Simulation summary

With r2SCAN+rVV10 with HSE06 band edges, we obtain for ilmenite-type CaSnO3(0001) deposited on AlInN2(010) [wurtzite (10-10)] a VBO (CaSnO3 − AlInN2) of -2.45 eV and a CBO (CaSnO3 − AlInN2) of -0.162 eV.

With HSE06, we obtain for InP(110) deposited on AlSb(110) a VBO (InP − AlSb) of -0.78 eV.

With r2SCAN+rVV10 with HSE06 band edges, we obtain for CrSBr(001) deposited on Ge(110) a VBO (CrSBr − Ge) of -1.33 eV and a CBO (CrSBr − Ge) of -0.27 eV.

With r2SCAN+rVV10, we obtain for ZnTe(100) deposited on CdSnP2(100), fit 3 (remark: not checked against measurements) a VBO (ZnTe − CdSnP2) of 0.53 eV and a CBO (ZnTe − CdSnP2) of 1.28 eV.

Calculations on Pm-3m SrTiO3(110) on Pnma GdScO3(100) with r2SCAN+rVV10 with HSE06 band edges (remark: 4f levels left out) yield a VBO (SrTiO3 − GdScO3) of 0.212 eV and a CBO (SrTiO3 − GdScO3) of -2.74 eV.

With r2SCAN+rVV10 with HSE06 band edges, we obtain for cubic ZrO2(111) deposited on GaGeTe(0001) a VBO (ZrO2 − GaGeTe) of -3.33 eV and a CBO (ZrO2 − GaGeTe) of 0.86 eV.

Calculations on SrH2(100) deposited on Cs2S(100) with r2SCAN+rVV10 with HSE06 band edges yield a VBO (SrH2 − Cs2S) of -2.54 eV and a CBO (SrH2 − Cs2S) of -1.55 eV.

Calculations on SnO2(110) deposited on ZnO(10-10) with r2SCAN+rVV10 with HSE06 band edges yield a VBO (SnO2 − ZnO) of -1.29 eV and a CBO (SnO2 − ZnO) of -0.960 eV. Experimentally, the interface of ZnO with SnO2 has a valence band offset of 0 eV (in size).

Calculations on Fd-3m Si(110) on I-42d AgAlS2(110) with r2SCAN+rVV10 with HSE06 band edges (remark: this method missed its lab check) yield a VBO (Si − AgAlS2) of 1.73 eV and a CBO (Si − AgAlS2) of -0.34 eV.

With r2SCAN+rVV10 with HSE06 band edges, we obtain for LaCrO3(001) deposited on cubic LaAlO3(110) a VBO (LaCrO3 − LaAlO3) of 0.95 eV and a CBO (LaCrO3 − LaAlO3) of 0.49 eV.

With r2SCAN+rVV10, we obtain for InGaSb2(100) [zincblende (110)] deposited on ZnSnSb2(110) (remark: not checked against measurements) a VBO (InGaSb2 − ZnSnSb2) of -0.02 eV and a CBO (InGaSb2 − ZnSnSb2) of -0.23 eV.

Calculations on P63/mmc LaSeF(10-12) on P63/mmc YSF(0001), fit 4 with r2SCAN+rVV10 with HSE06 band edges yield a VBO (LaSeF − YSF) of 0.679 eV and a CBO (LaSeF − YSF) of -0.407 eV.

With r2SCAN+rVV10 with HSE06 band edges, we obtain for Si(110) deposited on CuBr(110) (remark: this method missed its lab check) a VBO (Si − CuBr) of 0.13 eV and a CBO (Si − CuBr) of -0.94 eV.

Calculations on CaSe(100) deposited on LiI(100) with r2SCAN+rVV10 with HSE06 band edges yield a VBO (CaSe − LiI) of 0.22 eV and a CBO (CaSe − LiI) of -1.90 eV.

With r2SCAN+rVV10 with HSE06 band edges, we obtain for MgS(100) deposited on LaOS(110) a VBO (MgS − LaOS) of -1.53 eV and a CBO (MgS − LaOS) of -0.21 eV.

With r2SCAN+rVV10 with HSE06 band edges, we obtain for CaZnF4(112) deposited on K2Se3(110) a VBO (CaZnF4 − K2Se3) of -4.77 eV and a CBO (CaZnF4 − K2Se3) of 1.57 eV.

With r2SCAN+rVV10 with HSE06 band edges, we obtain for BaZnF4(110) deposited on Cs2PtC2(10-10) a VBO (BaZnF4 − Cs2PtC2) of -4.37 eV and a CBO (BaZnF4 − Cs2PtC2) of 1.29 eV.

Calculations on MgGeAs2(100) deposited on CdSnP2(100), fit 2 with r2SCAN+rVV10 with HSE06 band edges (remark: not checked against measurements) yield a VBO (MgGeAs2 − CdSnP2) of 0.04 eV and a CBO (MgGeAs2 − CdSnP2) of 0.35 eV.

Calculations on Fm-3m KCl(100) on I-42m Zr3GeO8(001) with r2SCAN+rVV10 with HSE06 band edges yield a VBO (KCl − Zr3GeO8) of 0.23 eV and a CBO (KCl − Zr3GeO8) of 1.11 eV.

With r2SCAN+rVV10 with HSE06 band edges, we obtain for F-43m AlP(110) on P212121 Rb2S5(001) a VBO (AlP − Rb2S5) of 0.33 eV and a CBO (AlP − Rb2S5) of -0.16 eV.

With r2SCAN+rVV10 with HSE06 band edges, we obtain for I41/amd ThSiO4(110) on I4/mmm Ca4P2O(001) a VBO (ThSiO4 − Ca4P2O) of -4.19 eV and a CBO (ThSiO4 − Ca4P2O) of 0.573 eV.

With r2SCAN+rVV10 with HSE06 band edges, we obtain for Si(100) deposited on Bi2O3(10-1) a VBO (Si − Bi2O3) of 1.61 eV.

With r2SCAN+rVV10 with HSE06 band edges, we obtain for monoclinic HfO2(11-1) deposited on CdTe(100) a VBO (HfO2 − CdTe) of -3.21 eV and a CBO (HfO2 − CdTe) of 1.17 eV.

With r2SCAN+rVV10 with HSE06 band edges, we obtain for AlAs(110) deposited on InN(11-20) a VBO (AlAs − InN) of 0.77 eV and a CBO (AlAs − InN) of 2.06 eV.